Cu2Cd4S5O in C2/m, at 5 GPa | hybrid DFT (HSE06) | electronic DOS in a window of about ±0.4 eV centered on the Fermi energy 0.114 states/eV per atom
Sb-Se-Te glass (36 at.% Se and 24 at.% Te, balance Sb) | r²SCAN with HSE06's shift (remark: a learned potential made the glass) | refractive index at 1550 nm 3.918
Ru12Sc2P7 in P-6 | r²SCAN+D3(BJ) | electronic DOS in a window of about ±0.4 eV centered on the Fermi energy 0.484 states/eV per atom
PdP2O6 in C2/c, p-type carriers | r²SCAN + SOC (remark: The holes are so heavy that they may hop rather than move in bands, which the calculation assumes) | Seebeck coefficient S at T = 300 K and doping concentration 1e+18 cm⁻³ 814 μV/K | Seebeck coefficient S at T = 300 K and doping concentration 1e+19 cm⁻³ 616 μV/K | Seebeck coefficient S at T = 300 K and doping concentration 1e+20 cm⁻³ 417 μV/K | Seebeck coefficient S at T = 300 K and doping concentration 1e+21 cm⁻³ 215 μV/K
Al2Mg2Se5 in P-3m1, at 1 GPa | HSE06+D3 | mean atomic volume 22.5 Å³/atom
IrMg2 in I4/mmm | revTPSS | E_form -0.21 eV atom⁻¹
monazite-type CaSeO4, electron carriers | HSE06 + SOC | Seebeck coefficient S at T = 300 K and doping concentration 1e+18 cm⁻³ -409 μV/K | Seebeck coefficient S at T = 300 K and doping concentration 1e+19 cm⁻³ -218 μV/K | Seebeck coefficient S at T = 300 K and doping concentration 1e+20 cm⁻³ -72 μV/K
CaH4P2O8 in P-1 | DFT (r2SCAN) | average QTAIM atomic volume of Ca 12.1 Å³ | average QTAIM atomic volume of H 1.4 Å³ | average QTAIM atomic volume of P 2.8 Å³ | average QTAIM atomic volume of O 15.9 Å³
Bi2AgSr in P4/nmm | r²SCAN+rVV10 | Im ε_inter at ħω = 3 eV 11 | Im ε_inter at ħω = 5 eV 5.9
Th(C2O4)2·2H2O in C2/c | r²SCAN+rVV10 | electron affinity of the monolayer 2.95 eV | layer thickness between outermost atomic planes 5.77 angstrom | layer-to-layer distance in the crystal 4.97 angstrom | shortest distance between atoms in adjacent layers 1.83 angstrom
ZnC4N2F18As2 in P2_1/c | r²SCAN+rVV10 | bulk modulus B 16 GPa
CaIr2Sb2 in P4/nmm | DFT (r2SCAN) | CIELAB lightness L* 74 | redness (a*) 6 | yellowness (b*) 12 | C* (CIELAB color) 14
ZrMg6Sc5 in Cmmm | DFT (r2SCAN) | E_form -0.02 eV atom⁻¹
L10 MnPd in P4/mmm | DFT (r2SCAN) | magnetic moment per atom 0.00 Bohr magnetons per atom
Co2MnSi(211)/Ca2Si(001) interface | r²SCAN+rVV10 with HSE06 band edges (remark: this method failed a lab check: a barrier's change between two metals on one substrate) | electron Schottky barrier 0.599 eV | hole Schottky barrier 0.0779 eV
LaNi2B2 in C2/c | DFT (r2SCAN) | ρλ along the worst axis 20.0 ×10⁻¹⁶ Ω m²